Simulation summary

* hexagonal Zr2InN(0001) covered by cubic YPt3(111): r2SCAN+rVV10 interface separation energy 4.57 J m-2, minimum atom–atom distance between film and substrate 2.63 Å, Φ(YPt3) − Φ(Zr2InN) -0.23 eV
* Pm-3m LaSn3(110) on P-4m2 InGaP2(100) [zincblende (110)]: r2SCAN+rVV10 (remark: this method failed a lab check: work of separation) interface separation energy 1.14 J m-2
* I4/mcm Ta2Ni(110) on P63/mmc C(0001): r2SCAN+rVV10 interface separation energy 1.73 J m-2, minimum atom–atom distance between film and substrate 2.31 Å, Φ(Ta2Ni) − Φ(C) -0.308 eV
* I-42d CdSnAs2(110) on F-43m InAs(110): r2SCAN+rVV10 interface separation work (W_sep) 1.34 J m-2, d_min across the interface 2.61 Å, dipole at the interface 0.05 eV
* rhombohedral CaSnF6(01-12) covered by cubic AlAs(110): r2SCAN+rVV10 interface separation energy 0.755 J m-2, minimum atom–atom distance between film and substrate 1.85 Å, interfacial dipole energy 0.427 eV
* tetragonal CuGaSe2(103) covered by tetragonal RbAgO(100): r2SCAN+rVV10 interface separation energy 0.910 J m-2, minimum atom–atom distance between film and substrate 1.82 Å, interfacial dipole energy -2.54 eV
* orthorhombic CaAg(010) covered by cubic Nb3Sn(100): r2SCAN+rVV10 interface separation energy 1.90 J m-2, minimum atom–atom distance between film and substrate 2.81 Å, Φ(Nb3Sn) − Φ(CaAg) 0.901 eV
* tetragonal CdSnP2(110) covered by tetragonal AlGaAs2(112) [zincblende (110)], lattice match 3: r2SCAN+rVV10 interface separation work (W_sep) 1.73 J m-2, d_min across the interface 2.34 Å, dipole at the interface 0.03 eV
* Ag(001)/V2C(110) stack: r2SCAN+rVV10 work of interfacial separation per unit area 2.60 J m-2, min(W_sep, 2γ_metal) 2.59 J m-2, θc 0 °, interfacial separation 1.80 Å
* Fm-3m NiSi2(110) on Pmmn Ag3Sn(100): r2SCAN+rVV10 interface separation energy 1.42 J m-2, minimum atom–atom distance between film and substrate 2.57 Å, Φ(NiSi2) − Φ(Ag3Sn) -0.01 eV
* P4/mmm BaNb4O6(001) on Fm-3m KBr(100): r2SCAN+rVV10 (remark: this method failed a lab check: work of separation) interface separation energy 0.45 J m-2
* trigonal La2O2Se(0001) covered by orthorhombic PtGe2(010): r2SCAN+rVV10 (remark: this method failed a lab check: work of separation) interface separation energy 0.898 J m-2
* tetragonal Ir3Si(101) covered by hexagonal Ti2AlC(0001): r2SCAN+rVV10 interface separation energy 6.23 J m-2, minimum atom–atom distance between film and substrate 2.44 Å, Φ(Ti2AlC) − Φ(Ir3Si) -0.36 eV
* cubic ScN(100) covered by cubic TiN(100): r2SCAN+rVV10 (remark: this method failed a lab check: work of separation) interface separation energy 1.06 J m-2
* Fd-3m ZrMo2(110) on Fm-3m TiN(100): r2SCAN+rVV10 interface separation energy 2.97 J m-2, minimum atom–atom distance between film and substrate 2.11 Å, Φ(ZrMo2) − Φ(TiN) 1.14 eV
* rhombohedral RbPrSe2(0001) covered by trigonal Ti2O(0001): r2SCAN+rVV10 (remark: this method failed a lab check: work of separation) interface separation energy 0.40 J m-2
* Nb(110)/YF3(001) stack: r2SCAN+rVV10 (remark: this method failed a lab check: a work of adhesion's change between two substrates) work of interfacial separation per unit area 1.05 J m-2, min(W_sep, 2γ_metal) 1.05 J m-2, θc 125 °
* HfO2(210) [Pca2_1] covered by rhombohedral LiCoO2(0001): r2SCAN+rVV10 interface separation energy 1.82 J m-2, minimum atom–atom distance between film and substrate 1.74 Å, interfacial dipole energy -2.58 eV
* rhombohedral KDyS2(10-11) covered by hexagonal BaAgSb(10-12): r2SCAN+rVV10 interface separation energy 0.538 J m-2, minimum atom–atom distance between film and substrate 2.51 Å, interfacial dipole energy 1.26 eV
* hexagonal Nb2AlC(0001) covered by tetragonal CoPt(101): r2SCAN+rVV10 interface separation energy 5.16 J m-2, minimum atom–atom distance between film and substrate 2.50 Å, Φ(CoPt) − Φ(Nb2AlC) 0.25 eV
* P42/mnm MgSb2O6(100) on P42/mnm SnO2(100): r2SCAN+rVV10 interface separation energy 3.30 J m-2, minimum atom–atom distance between film and substrate 2.00 Å, interfacial dipole energy 0.00 eV
* rhombohedral Al2O3(01-12) covered by cubic BaTe(100): r2SCAN+rVV10 interface separation energy 0.921 J m-2, minimum atom–atom distance between film and substrate 2.76 Å, interfacial dipole energy -0.524 eV
* Fd-3m LaMg2(111) on P63mc GaN(10-10): r2SCAN+rVV10 (remark: this method failed a lab check: work of separation) interface separation energy 2.73 J m-2
* tetragonal PrOBr(001) covered by orthorhombic WTe2(001): r2SCAN+rVV10 (remark: this method failed a lab check: work of separation) interface separation energy 0.213 J m-2